DFT results

At the DFT-r2SCAN level, orthorhombic CrSc2TeO8 (Cmmm, orthorhombic) shows an energy above the convex hull of 76 meV atom⁻¹, an atomization energy per atom of 5.54 eV per atom, a D_calc of 4.88 g/cm³ and a formation energy per atom including spin-orbit coupling of -2.487 eV per atom.
At the DFT-HSE06 level, tetragonal FeTi2H2 (I4/mmm, tetragonal) shows a calculated band gap of 0.0 eV.
At the DFT-r2SCAN level, monoclinic InPdPt2 (P2_1/m, monoclinic) shows a PDOS(EF) of platinum 5d orbitals per eV per atom of Pt of 0.42, a PDOS(EF) of palladium 4d orbitals per eV per atom of Pd of 0.29, a PDOS(EF) of indium 5s orbitals per eV per atom of In of 0.085 and a PDOS(EF) of indium 5p orbitals per eV per atom of In of 0.15.
At the DFT-r2SCAN level, trigonal IrAlLaO6 (P-31c, trigonal) (calculated at 300 K) shows a frequency ω at which the normalized cumulative κL reaches 50% of 62 cm^-1 and a frequency ω at which the normalized cumulative κL reaches 90% of 166 cm^-1.
According to DFT-PBEsol, Mg2CuInS4 (I-42m) has an arithmetic mean of the Voigt and Reuss shear moduli of 21.19 GPa, a Hill-averaged Young's modulus of 57.43 GPa, a stiffness matrix element C11 of 81.71 GPa, a stiffness matrix element C12 of 59.46 GPa, a stiffness matrix element C13 of 57.40 GPa and a stiffness matrix element C33 of 82.79 GPa.
At the r²SCAN+rVV10 level, amorphous SiMgYAlON (26.4 at.% Si, 7.2 at.% Mg, 4.7 at.% Y, 4.3 at.% Al, 25.3 at.% O and 32.1 at.% N) (remark: a learned potential made the glass) shows an average Z*(Al) of 2.76 e, an average Z*(Mg) of 2.11 e, an average Z*(N) of -2.34 e, an average Z*(O) of -2.03 e, an average Z*(Si) of 3.11 e and an average Z*(Y) of 3.65 e.
At the DFT-r2SCAN level, orthorhombic RhNiFeNb (Pmmm, orthorhombic) shows a calculated band gap of 0.0 eV.
At the r²SCAN + spin-orbit coupling level, electrons as charge carriers in cubic Mg2GeO4 (Fd-3m, cubic) shows a S (900 K, doping 1e+18 cm⁻³) of -504 μV K⁻¹, a S (900 K, doping 1e+19 cm⁻³) of -308 μV K⁻¹ and a S (900 K, doping 1e+20 cm⁻³) of -132 μV K⁻¹.
At the DFT-r2SCAN level, monoclinic ordered Sr0.5Ca0.5CO3 (C2/c, monoclinic) shows a Ca quadrupolar coupling magnitude of 1.38 MHz, a Ca NQR frequency ν_NQR (highest line) of 0.280 MHz, an electric field gradient (EFG) Vzz at carbon nuclei of 3.07 ×10²¹ V/m² and a C-site field-gradient asymmetry parameter of 0.06.
According to DFT-r2SCAN, Ti4MoIn3 (P4/mmm) has a nearest-neighbour Ti–Mo distance of 2.67 Å and a nearest-neighbour Ti–In distance of 2.95 Å.
At the r²SCAN+rVV10 level, zircon-type ZrSiO4(101) covered by Rh(111) (remark: this method failed a lab check: a work of adhesion's change between two substrates) shows a work of separation of 1.35 J m-2, an effective work of adhesion min(W_sep, 2γ_metal) of 1.35 J m-2 and a contact angle θ of 120 deg.
According to DFT-r2SCAN, monoclinic Nb2TiC2 (C2/c, monoclinic) has a shortest interatomic distance of 2.106 Å.
According to DFT-r2SCAN, triclinic Al8PdRh2 (P-1, triclinic) has a mean atoms-in-molecules (AIM) basin volume for Rh of 32.9 Å3 and a mean atoms-in-molecules (AIM) basin volume for Pd of 27.1 Å3.
At the DFT-r2SCAN level, Pd8PtSb2 (Immm) shows an absorptive part of the interband relative permittivity at 3 eV of 11 and an absorptive part of the interband relative permittivity at 5 eV of 5.2.
According to DFT-r2SCAN, triclinic PdAgLi2F6 (P1, triclinic) has an electron effective mass mn* (density of states) of 5.2 m_0, an effective density of states in the conduction band at 300 K of 3e+20 per cm³, an E(next same-spin CB) − E(lowest CB) of 0.16 eV, a valence-band hole effective mass of 4.5 m_0, a density-of-states mass md* for holes of 4.6 m_0 and a valence band effective density of states Nv at 300 K of 2.5e+20 per cm³.
According to DFT-r2SCAN, CsRb(BH4)2 (P-3m1) has an electron effective mass mn* (density of states) of 1.4 m_0, an effective density of states in the conduction band at 300 K of 4.2e+19 per cm³, an energy difference between the first and second conduction bands of 0.43 eV, a valence-band hole effective mass of 6.8 m_0, a density-of-states mass md* for holes of 13 m_0 and a valence band effective density of states Nv at 300 K of 1.2e+21 per cm³.